DFT-r2SCAN predicts that tetragonal W₂Si (I4/mcm, tetragonal) has a Vzz at the W nucleus of -15.0 ×10²¹ V/m², a ηQ(W) of 0.95, a Vzz at the Si nucleus of 3.21 ×10²¹ V/m² and a ηQ(Si) of 0.00.

DFT-r2SCAN gives hexagonal GaPt₂Sc (P6₃/mmc, hexagonal) a Vzz at the Sc nucleus of -1.76 ×10²¹ V/m², a ηQ(Sc) of 0.00, a magnitude of CQ(Sc) of 9.38 MHz, a position of the highest-frequency peak in the scandium NQR spectrum of 2.01 MHz, a Vzz at the Ga nucleus of 9.10 ×10²¹ V/m² and a ηQ(Ga) of 0.00.

DFT-r2SCAN predicts that tetragonal Mn₂ErGe₂ (I4/mmm, tetragonal) has a Vzz at the Mn nucleus of -0.22 ×10²¹ V/m², a ηQ(Mn) of 0.06, a magnitude of CQ(Mn) of 1.79 MHz, a position of the highest-frequency peak in the manganese NQR spectrum of 0.536 MHz, a Vzz at the Ge nucleus of 8.65 ×10²¹ V/m² and a ηQ(Ge) of 0.00.

DFT-r2SCAN gives LiSr3AuO6 (R-3c) a Vzz at the Li nucleus of -0.061 ×10²¹ V/m², a ηQ(Li) of 0.00, a magnitude of CQ(Li) of 0.059 MHz, a position of the highest-frequency peak in the lithium NQR spectrum of 0.029 MHz, a Vzz at the Sr nucleus of -4.69 ×10²¹ V/m² and a ηQ(Sr) of 0.64.

r²SCAN+rVV10 predicts that triclinic C₄H₈Li₂N₈O₁₀ (P1̄, triclinic) has a Vzz at the Li nucleus of 0.11 ×10²¹ V/m², a ηQ(Li) of 0.91, a magnitude of CQ(Li) of 0.106 MHz and a position of the highest-frequency peak in the lithium NQR spectrum of 0.060 MHz.

DFT-r2SCAN gives monoclinic ZnCu₂Sc₈ (C2/m, monoclinic) a Vzz at the Cu nucleus of -2.62 ×10²¹ V/m², a ηQ(Cu) of 0.79, a magnitude of CQ(Cu) of 13.9 MHz, a position of the highest-frequency peak in the copper NQR spectrum of 7.65 MHz, a Vzz at the Zn nucleus of 0.38 ×10²¹ V/m² and a ηQ(Zn) of 0.16.

DFT-r2SCAN gives SrTiAsF (P4/nmm) a Vzz at the Sr nucleus of -0.54 ×10²¹ V/m², a ηQ(Sr) of 0.00, a magnitude of CQ(Sr) of 4.00 MHz, a position of the highest-frequency peak in the strontium NQR spectrum of 0.667 MHz, a Vzz at the Ti nucleus of 0.34 ×10²¹ V/m² and a ηQ(Ti) of 0.00.

r²SCAN+U predicts that trigonal Fe₂Ac₃LiO₉ (P3̄m1, trigonal) has a Vzz at the Li nucleus of -0.07 ×10²¹ V/m², a ηQ(Li) of 0.00, a magnitude of CQ(Li) of 0.066 MHz, a position of the highest-frequency peak in the lithium NQR spectrum of 0.033 MHz, a Vzz at the Fe nucleus of 1.06 ×10²¹ V/m² and a ηQ(Fe) of 0.00.

r²SCAN+U predicts that rhombohedral Pu₃KRb₂O₁₂ (R3̄m, rhombohedral) has a Vzz at the Rb nucleus of -0.46 ×10²¹ V/m², a ηQ(Rb) of 0.01, a magnitude of CQ(Rb) of 1.50 MHz, a position of the highest-frequency peak in the rubidium NQR spectrum of 0.750 MHz, a Vzz at the K nucleus of 0.21 ×10²¹ V/m² and a ηQ(K) of 0.00.

DFT-r2SCAN predicts that tetragonal YLa₂Si₂ (P4/mbm, tetragonal) has a Vzz at the La nucleus of -16.1 ×10²¹ V/m², a ηQ(La) of 0.85, a magnitude of CQ(La) of 80.4 MHz, a position of the highest-frequency peak in the lanthanum NQR spectrum of 15.9 MHz, a Vzz at the Y nucleus of 11.9 ×10²¹ V/m² and a ηQ(Y) of 0.00.

DFT-r2SCAN gives La3PdPt2In3 (P-62m) a Vzz at the La nucleus of -5.43 ×10²¹ V/m², a magnitude of CQ(La) of 27.1 MHz, a position of the highest-frequency peak in the lanthanum NQR spectrum of 5.73 MHz, a Vzz at the Pd nucleus of 3.49 ×10²¹ V/m² and a ηQ(Pd) of 0.00.

DFT-r2SCAN predicts that Ca3IrAl3Si2 (P-62m) has a Vzz at the Ca nucleus of -0.42 ×10²¹ V/m², a ηQ(Ca) of 0.19, a magnitude of CQ(Ca) of 0.410 MHz, a position of the highest-frequency peak in the calcium NQR spectrum of 0.088 MHz, a Vzz at the Al nucleus of -1.83 ×10²¹ V/m² and a ηQ(Al) of 0.59.

DFT-r2SCAN predicts that orthorhombic In₂Ag₃Ba₂ (Cmcm, orthorhombic) has a Vzz at the In nucleus of -5.91 ×10²¹ V/m², a ηQ(In) of 0.76, a magnitude of CQ(In) of 110 MHz and a position of the highest-frequency peak in the indium NQR spectrum of 17.5 MHz.

DFT-r2SCAN gives Au4Al (Cmmm) a Vzz at the Al nucleus of 1.00 ×10²¹ V/m², a ηQ(Al) of 0.00, a magnitude of CQ(Al) of 3.56 MHz and a position of the highest-frequency peak in the aluminum NQR spectrum of 1.07 MHz.

r²SCAN+rVV10 predicts that orthorhombic CuYBaTe₂S (Cmcm, orthorhombic) has a Vzz at the S nucleus of 5.56 ×10²¹ V/m², a ηQ(S) of 0.33, a magnitude of CQ(S) of 9.32 MHz and a position of the highest-frequency peak in the sulfur NQR spectrum of 4.74 MHz.

DFT-r2SCAN predicts that rhombohedral CrAgS₂ (R3̄m, rhombohedral) has a Vzz at the S nucleus of 4.17 ×10²¹ V/m², a ηQ(S) of 0.00, a magnitude of CQ(S) of 7.00 MHz and a position of the highest-frequency peak in the sulfur NQR spectrum of 3.50 MHz.

DFT-r2SCAN gives monoclinic LuRbP₂O₇ (P2₁/c, monoclinic) a Vzz at the Rb nucleus of -3.32 ×10²¹ V/m², a ηQ(Rb) of 0.11, a magnitude of CQ(Rb) of 10.7 MHz, a position of the highest-frequency peak in the rubidium NQR spectrum of 5.36 MHz, a Vzz at the Lu nucleus of 7.77 ×10²¹ V/m² and a ηQ(Lu) of 0.57.

DFT-r2SCAN gives orthorhombic Al₆Fe₆Ca (Immm, orthorhombic) a Vzz at the Ca nucleus of -1.09 ×10²¹ V/m², a ηQ(Ca) of 0.01, a magnitude of CQ(Ca) of 1.08 MHz and a position of the highest-frequency peak in the calcium NQR spectrum of 0.231 MHz.

DFT-r2SCAN gives tetragonal Pt₂Mg₄Ca (P4₂/mnm, tetragonal) a Vzz at the Ca nucleus of -1.70 ×10²¹ V/m², a ηQ(Ca) of 0.74, a magnitude of CQ(Ca) of 1.68 MHz, a position of the highest-frequency peak in the calcium NQR spectrum of 0.340 MHz, a Vzz at the Mg nucleus of 1.80 ×10²¹ V/m² and a ηQ(Mg) of 0.44.

r²SCAN+U gives monoclinic CuCoS₂O₈ (P2₁/c, monoclinic) a Vzz at the Cu nucleus of -15.3 ×10²¹ V/m², a ηQ(Cu) of 0.05, a magnitude of CQ(Cu) of 81.4 MHz, a position of the highest-frequency peak in the copper NQR spectrum of 40.7 MHz, a Vzz at the Co nucleus of -9.25 ×10²¹ V/m² and a ηQ(Co) of 0.18.

DFT-r2SCAN gives hexagonal AuPdLa (P6̄2m, hexagonal) a Vzz at the La nucleus of -2.29 ×10²¹ V/m², a magnitude of CQ(La) of 11.4 MHz and a position of the highest-frequency peak in the lanthanum NQR spectrum of 2.44 MHz.

r²SCAN+rVV10 predicts that orthorhombic PaAgCaS₄ (Imma, orthorhombic) has a Vzz at the Ag nucleus of -2.04 ×10²¹ V/m², a ηQ(Ag) of 0.99, a Vzz at the Ca nucleus of 1.28 ×10²¹ V/m², a ηQ(Ca) of 0.10, a magnitude of CQ(Ca) of 1.26 MHz and a position of the highest-frequency peak in the calcium NQR spectrum of 0.270 MHz.

r²SCAN+rVV10 gives monoclinic Pb₃SBr₄ (P2₁/m, monoclinic) a Vzz at the S nucleus of 2.74 ×10²¹ V/m², a ηQ(S) of 0.46, a magnitude of CQ(S) of 4.60 MHz and a position of the highest-frequency peak in the sulfur NQR spectrum of 2.38 MHz.

r²SCAN+rVV10 predicts that trigonal TlCs₂Sb₂Cl₉ (P3̄m1, trigonal) has a Vzz at the Cs nucleus of 0.99 ×10²¹ V/m², a ηQ(Cs) of 0.00, a magnitude of CQ(Cs) of 0.082 MHz, a position of the highest-frequency peak in the cesium NQR spectrum of 0.018 MHz, a Vzz at the Tl nucleus of 1.03 ×10²¹ V/m² and a ηQ(Tl) of 0.00.